DFT results

AlB2-type yttrium diboride (P6/mmm, #191), uniaxially strained by -1% along [11-20]
functional: LDA
remark: without LO-TO splitting
top optical phonon: 663 cm⁻¹

cadmium(II) iodide (CdI2), freestanding sheet, bilayer, 0° twist, I atop I
functional: PBE+D3(BJ)
binding energy of the two layers: 0.136 J/m²

Fe7Pd5 (P4/mmm)
functional: r²SCAN
density: 9.54 g/cm³
energy above competing phases: 6 meV/atom
cohesive energy: 4.52 eV/atom
states at Fermi level: 0.59 per eV per atom

CaMg2As2 (P-3m1, #164)
functional: PBEsol
lowest optical phonon at the zone centre (negative if imaginary): 110.4 cm⁻¹
mean lattice thermal conductivity at 300 K: 5.785 W/(m K)
lattice thermal conductivity across the c axis at 300 K: 6.031 W/(m K)
lattice thermal conductivity along the c axis at 300 K: 5.293 W/(m K)
mean lattice thermal conductivity at 300 K with a single isotope of each element: 5.851 W/(m K)